Calculated properties

Q: What does r2SCAN give for Pr2Fe17C3 (R-3m, #166)?
A: The plasma energy ħω_p is 2.12 eV, the r.m.s. Fermi speed is 2.23 ×10⁵ m/s, the λ × ρ0 is 26.7 ×10⁻¹⁶ Ω m², the lowest Drude plasma frequency is 2.00 eV, the plasma frequency along the direction where it is highest is 2.33 eV and the figure of merit ρλ along the optimal transport axis is 23.1 ×10⁻¹⁶ Ω m².

Task: estimate the r2SCAN result for HgThV2O8 (I-4m2, #119).
Answer: distance to the convex hull 0.0 meV per atom, crystal binding energy relative to isolated atoms 5.82 eV atom⁻¹, mass density 6.44 g cm⁻³ and DFT+SOC formation energy -2.607 eV atom⁻¹

Q: What does r2SCAN give for Y3Ga2Si3 (Cmcm, #63)?
A: The Si 3p electron count per atom (filled states) is 2.9 and the occupied Si 3p band centre relative to EF is -3.55 eV.

Task: estimate the r2SCAN result for Mg5NbRh6 (Cmmm, #65).
Answer: principal EFG component Vzz at the Nb site -0.81 ×10²¹ V/m², niobium electric field gradient (EFG) asymmetry parameter 0.27, Nb quadrupolar coupling constant CQ (absolute value) 6.25 MHz and maximum niobium nuclear quadrupole resonance (NQR) frequency 1.03 MHz

Q: What does CHGNet 0.3.0+D3(BJ) (machine-learned potential) give for C4Cl3CoO4Si (R3, #146) (+1.5% uniaxial strain along [11-20])?
A: The energy relative to the unstrained structure is -0.036 meV per atom and the σ (uniaxial, tension positive) is 0.051 GPa.

Q: What does r2SCAN give for CaIrZnAl (Amm2, #38)?
A: The N(EF) is 0.38 per eV per atom.

Q: What does r2SCAN give for NiCu3 (Pmmn, #59)?
A: The PDOS(EF) of nickel 3d orbitals per eV per atom of Ni is 0.66 and the PDOS(EF) of copper 3d orbitals per eV per atom of Cu is 0.12.

Q: What does r2SCAN give for NiS (P63/m)?
A: The incompressibility is 88 GPa.
In the lab, NiS (phase not stated) shows a bulk modulus of 156 GPa.

Q: What does r²SCAN with spin–orbit coupling give for K3LiCr2Cl9 (P-3m1)?
A: The magnetocrystalline anisotropy energy per unit volume is 0.13 MJ/m³, the magnetocrystalline anisotropy (MCA) is 0.15 meV per magnetic atom, the magnetocrystalline anisotropy field μ₀H_A is 1.5 T, the magnetic hardness parameter is 1.78, the theoretical limit of the magnetic energy product (BH)_max is 10 kJ/m³ and the net spin magnetization is 0.23 T.

Q: What does r²SCAN shifted to the HSE06 gap give for pucherite (bismuth vanadate)?
A: The direct optical absorption onset E_onset at 1 μm⁻¹ is 3.73 eV, the calculated absorption onset relative to the band gap is 0.00 eV, the direct optical absorption onset E_onset at 10 μm⁻¹ is 3.79 eV, the optical absorption coefficient for vertical transitions at a wavelength of 589 nm is 0.00 per μm and the ideal solar conversion efficiency of a 0.5 micron thick PV cell without phonon-assisted absorption is 0.4 %.

Q: What does r2SCAN give for YNi2P2 (P4/nmm)?
A: The dNN(Ni–P) is 2.24 Å and the dNN(Y–P) is 2.99 Å.

Task: estimate the r²SCAN+rVV10 result for P63/mmc Cr2AlC(0001) on R-3m Bi4Se3(0001).
Answer: ideal work of separation 2.66 J m-2, minimum distance across the interface d_min 2.38 Å and contact potential difference -0.21 eV

Q: What does r2SCAN give for ordered ZnS0.5Se0.5 (P3m1, #156) (+1% biaxial strain in the (0001) plane, other dimensions held)?
A: The avg. NN distance rNN is 2.378 Å, the shortest Se–neighbor distance in the first coordination shell is 2.439 Å and the largest Se–ligand distance in the first coordination shell is 2.466 Å.

Q: What does r2SCAN give for AuGaO2 (R-3m, #166)?
A: The dNN(Ga–O) is 2.00 Å and the dNN(Au–O) is 2.09 Å.

Task: estimate the r2SCAN result for magnesium hafnate (MgHfO3) (R-3, #148).
Answer: electron self-trapping energy 0.70 eV, depth of the electron polaron state below the conduction band minimum 1.99 eV and electron self-trapping energy at a metal or metalloid site 0.70 eV

Task: estimate the PET-OMat-S (machine-learned potential) result for NbMnFeSn (F-43m, #216).
Answer: frequency of the lowest Γ-point optical mode (negative values denote imaginary frequencies) 173.0 cm-1

Task: estimate the strained cells' levels (r²SCAN, without spin-orbit coupling) result for LiCaN (Pnma, #62).
Answer: deformation potential constant for holes 3.2 eV

Q: What does r²SCAN+rVV10 give for MgSb2Te4 (C2/m, #12)?
A: The elastic stiffness C44 is 28.0 GPa, the elastic stiffness C55 is 21.8 GPa, the elastic stiffness C66 is 13.6 GPa, the elastic stiffness C15 is -7.3 GPa, the elastic stiffness C25 is 1.9 GPa and the elastic stiffness C35 is -2.2 GPa.

Q: What does HSE06 give for BiAuIn4Se8 (R3m, #160)?
A: The calculated E_gap is 0.31 eV.

Q: What does r2SCAN give for LaTaN3 (Cm)?
A: The electron effective mass at 9° from [10−1] is 0.66 m_0, the electron effective mass along [010] is 1.0 m_0 and the electron effective mass along a direction 30° from the reciprocal axis c* is 1.3 m_0.

Task: estimate the revTPSS result for NbAg2 (Immm, #71).
Answer: density of electronic states g(E) within roughly 0.2 eV on either side of the Fermi level 0.582 states/eV per atom

Q: What does PBEsol give for BaSr2ZrAl2O9 (P-3m1, #164) (+1% biaxial strain in the (0001) plane, other dimensions held)?
A: The frequency of the lowest Γ-point optical mode (negative values denote imaginary frequencies) is 99.47 cm-1.

Task: estimate the r2SCAN result for Cu3PSe2S2 (Pmn21).
Answer: per-axis rms displacement of Cu atoms from equilibrium at 0 K 0.053 Å, per-axis rms displacement of P atoms from equilibrium at 0 K 0.046 Å, per-axis rms displacement of Se atoms from equilibrium at 0 K 0.042 Å and per-axis rms displacement of S atoms from equilibrium at 0 K 0.050 Å

Q: What does HSE06 give for Nb2Fe (I4/mmm) (remark: doubtful: it includes the strain energy of another functional's geometry)?
A: The formation energy is 0.14 eV atom⁻¹.

Q: What does r²SCAN+rVV10 with HSE06 band edges give for SrZnO2(001) deposited on InGaO3(0001)?
A: The hole barrier from SrZnO2 into InGaO3 is -0.0884 eV and the electron barrier from InGaO3 into SrZnO2 is 0.470 eV.

Task: estimate the r²SCAN shifted to the HSE06 gap result for AmBrF (P4/nmm, #129).
Answer: refractive index perpendicular to the c axis at 589 nm 2.19 and refractive index along the c axis at 589 nm 2.11

Q: What does r²SCAN+D4 give for TiNbTe4 (C2/m, #12) (no spin)?
A: The mass density is 6.55 g cm⁻³ and the total DOS at the Fermi energy is 0.378 per eV per atom.

Q: What does r2SCAN give for Y7Au3 (P63mc, #186)?
A: The dNN(Y–Au) is 2.92 Å.

Q: What does r²SCAN+U give for MgTi4O8 (F-43m, #216)?
A: The dNN(Ti–O) is 1.97 Å and the dNN(Mg–O) is 2.00 Å.

Task: estimate the HSE06+D3(BJ) result for AgAuBr4 (C2/m, #12).
Answer: strong-absorption edge at α = 10 × 10⁴ cm⁻¹ 1.484 eV, optical reflectivity at a wavelength of 589 nm 45.67 %, optical constant n at 589 nm 0.674, optical constant k at λ = 589 nm 1.469, optical constant n at 193 nm 2.095 and optical constant k at λ = 193 nm 0.433

Task: estimate the rVV10 result for ordered ZrSSe0.5Te0.5 (P3m1, #156) (+1.5% biaxial strain in the (0001) plane).
Answer: frequency of the lowest Γ-point optical mode (negative values denote imaginary frequencies) 25.88 cm-1

Task: estimate the r2SCAN result for ScSbO4 (Cmmm) (at 300 K).
Answer: median free path ℓ of the phonons that carry heat 64 nm, v_median of heat-carrying phonons 4.2 km/s and median lifetime of heat-carrying phonons 15 ps